Computed values

Formula, Space group, Case, Theory, Result
trigonal TaB2, P-3m1, "Ba substitutional on Ta (BaTa), site fraction 1/18", MACE-MPA-0 (machine-learned potential), substitutional energy 7.7 eV
hexagonal MnAlCm3S7, P63, -, r2SCAN shifted to the HSE06 gap, "direct absorption onset at α = 1 μm⁻¹ 2.94 eV; calculated E_onset − Eg 0.07 eV; direct absorption onset at α = 10 μm⁻¹ 3.27 eV; 589 nm absorption coefficient due to k-conserving transitions 0.00 per μm; ideal solar cell efficiency η (thickness L = 0.5 μm, direct absorption) 5.1 %"